Computed values

Ba2CdAs2 (Cmc21) / r2SCAN + SOC (remark: The undoped crystal's own electrons and holes change the coefficient by 10 μV/K or more up to 10¹⁸ per cm³ at 900 K, and the second set's often at heavier doping and lower temperature too. Those values hang on the gap, and on giving electrons and holes the same relaxation time. r2SCAN usually makes a gap too narrow. HSE06 gives these bands a gap of 1.03 eV) / undoped conductivity over relaxation time (a, 600 K) 0.0014 ×10¹⁸ per Ω m s / undoped conductivity over relaxation time (a, 900 K) 0.035 ×10¹⁸ per Ω m s / undoped conductivity over relaxation time (b, 600 K) 0.0014 ×10¹⁸ per Ω m s / undoped conductivity over relaxation time (b, 900 K) 0.030 ×10¹⁸ per Ω m s / undoped conductivity over relaxation time (c, 600 K) 0.0011 ×10¹⁸ per Ω m s / undoped conductivity over relaxation time (c, 900 K) 0.028 ×10¹⁸ per Ω m s
CdIn2Se4 (I-42m) / HSE06 + SOC / undoped conductivity over relaxation time (a, 900 K) 0.00029 ×10¹⁸ per Ω m s / undoped conductivity over relaxation time (c, 900 K) 0.00026 ×10¹⁸ per Ω m s
YInSeS (P6̄m2) / HSE06 + SOC / undoped conductivity over relaxation time (600 K) 4.8e-05 ×10¹⁸ per Ω m s / undoped conductivity over relaxation time (900 K) 0.0043 ×10¹⁸ per Ω m s
BaAuSeF (Cmme) / r2SCAN + SOC / undoped conductivity over relaxation time (900 K) 8.1e-05 ×10¹⁸ per Ω m s
Ca₄Te₂SeS (P2/m) / r2SCAN + SOC / undoped conductivity over relaxation time (best conducting, 900 K) 0.00044 ×10¹⁸ per Ω m s / undoped conductivity over relaxation time (second, 900 K) 0.00043 ×10¹⁸ per Ω m s / undoped conductivity over relaxation time (third, 900 K) 0.00030 ×10¹⁸ per Ω m s
Hg₂Cd₂ZnSe₅ (I4̄m2) / r2SCAN + SOC (remark: The undoped crystal's own electrons and holes change the coefficient by 10 μV/K or more up to 10¹⁹ per cm³ at 600 K and up to 10²⁰ at 900 K, and the second set's often at heavier doping and lower temperature too. Those values, of which some even have their sign reversed, hang on the gap, and on giving electrons and holes the same relaxation time. r2SCAN usually makes a gap too narrow. HSE06 gives these bands a gap of 0.68 eV) / undoped conductivity over relaxation time (a, 300 K) 0.011 ×10¹⁸ per Ω m s / undoped conductivity over relaxation time (a, 600 K) 0.30 ×10¹⁸ per Ω m s / undoped conductivity over relaxation time (a, 900 K) 1.1 ×10¹⁸ per Ω m s / undoped conductivity over relaxation time (c, 300 K) 0.0082 ×10¹⁸ per Ω m s / undoped conductivity over relaxation time (c, 600 K) 0.23 ×10¹⁸ per Ω m s / undoped conductivity over relaxation time (c, 900 K) 0.82 ×10¹⁸ per Ω m s
Ga₂AlSb₃ (I4̄m2) / r2SCAN + SOC (remark: The undoped crystal's own electrons and holes change the coefficient by 10 μV/K or more up to 10¹⁹ per cm³ at 900 K, and the second set's often at heavier doping and lower temperature too. Those values hang on the gap, and on giving electrons and holes the same relaxation time. r2SCAN usually makes a gap too narrow. HSE06 gives these bands a gap of 0.96 eV) / undoped conductivity over relaxation time (600 K) 0.0081 ×10¹⁸ per Ω m s / undoped conductivity over relaxation time (900 K) 0.15 ×10¹⁸ per Ω m s
tungsten(IV) selenide (P6₃mc) / HSE06 + SOC / undoped conductivity over relaxation time (900 K) 0.0015 ×10¹⁸ per Ω m s